DFT results

At the PBE level, Ge2P4Si in No. 11 shows a unit-cell volume (14 atoms) of 326.5 Å³. According to PET-OMat-S (machine-learned potential), SrCaGa2H2F8 in I4/mmm has a volume of the unit cell of 388.2 Å³ and a number of atoms in the cell of 28. According to r2SCAN+D3(BJ)-ATM, Cd3S2Se4Zn3 in No. 156 has a cell volume (12 atoms) of 291.3 Å³. According to r2SCAN+rVV10, BeRaSe2 in No. 15 has a unit cell volume of 424.8 Å³ and a number of atoms in the cell of 16. At the LAK level, AlGa3Sb4 in No. 215 shows a conventional cell volume (8 atoms) of 245.4 Å³. According to r2SCAN, CaCs2S4Zn2 in No. 12 has a unit cell volume (18 atoms) of 480.7 Å³. At the r2SCAN level, CaCu2Al in R-3m shows a conventional cell volume (hexagonal axes) of 610.2 Å³ and a number of formula units Z of 9. At the SevenNet-0+D3(BJ) (machine-learned potential) level, In2GaAlS6 in P-6m2 shows a unit cell volume of 208.5 Å³ and a number of formula units Z of 1. At the PBE level, Sr2GaNbO6 in P4/mmm shows a unit cell volume of 130.0 Å³, a number of formula units Z of 1 and a volume per atom of 13.00 Å³. At the PET-OMAD-S (machine-learned potential) level, ZrAuAg2 in I-4m2 shows a cell volume (Z = 2) of 142.3 Å³. At the r2SCAN level, Na3VS2Se2 in Cmm2 shows a volume of the unit cell of 662.7 Å³, a number of formula units Z of 2 and a volume per atom of 41.42 Å³. According to EAM (force field), AgAu2 in No. 71 has a unit cell volume (6 atoms) of 100.7 Å³ and a volume per atom of 16.78 Å³. At the rev-vdW-DF2 level, AlCaHSi in No. 156 shows a cell volume V of 68.80 Å³ and a number of atoms in the cell of 4. According to r2SCAN, In3Ni2Sc4Si in No. 51 has a unit cell volume (Z = 4) of 774.0 Å³. At the r2SCAN level, RbKTeBr4I2 in Cm shows a volume of the unit cell of 696.2 Å³, a number of atoms in the cell of 18 and a volume per atom of 38.68 Å³. According to r2SCAN, Rb(HF)F·H2O in Pc has a volume of the conventional unit cell (Z = 2) of 167.6 Å³ and a volume per atom of 11.97 Å³. According to vdW-DF-cx, Ge3Ti5 in No. 193 has a unit cell volume (Z = 2) of 251.5 Å³. At the MACE-MPA-0 (machine-learned potential) level, SrCuMnSe3 in Cmcm shows a unit-cell volume (24 atoms) of 529.4 Å³. At the r2SCAN level, CaTa2O6 in C2/m shows a cell volume V (18 atoms) of 249.2 Å³. According to PET-MAD-S 1.6 (machine-learned potential), CaPtH4 in Immm has a unit cell volume (Z = 2) of 128.8 Å³ and a volume per atom of 10.73 Å³. At the r2SCAN level, Fe2Ni5Pt in No. 55 shows a unit-cell volume of 184.9 Å³, a number of atoms in the cell of 16 and a volume per atom of 11.55 Å³. According to MEAM (force field), CrMn3Ni2 in No. 38 has a unit-cell volume of 143.0 Å³ and a number of formula units Z of 2. At the MEAM (force field) level, Al7Mg in No. 166 shows a cell volume V (hexagonal axes) of 415.2 Å³ and a number of formula units Z of 3. According to r2SCAN+rVV10, Ge2SeS in P21/m has a unit cell volume of 176.8 Å³ and a number of formula units Z of 2.